First-principles data

In the lab, Ge (phase not stated) shows a standard entropy of 7.432 cal/(mol K) (298 K, crystalline). According to DFT-PBEsol, hexagonal-diamond Ge (P63/mmc) has an entropy at 298.15 K of 32.47 J/(mol K).